compound & symmetry & functional & mean static relative permittivity ε_s & mean polar optical phonon energy [meV] & mean phonon frequency [meV] \\
\hline
cubic magnesium iron hydride (Mg₂FeH₆) & Fm-3m & r2SCAN & 16.3 & 52 & 106 \\
wurtzite-derived Zn₂PN₃ & - & r2SCAN & 10.4 & 84 & 58 \\
YSc3O6 & P21/m & r2SCAN & 18.9 & 81 & 45 \\
calcite-type ScBO3 & R-3c & r2SCAN & 12.6 & 83 & 67 \\
SrZn2As2 & P-3m1 & r2SCAN & 18.2 & 27 & 17 \\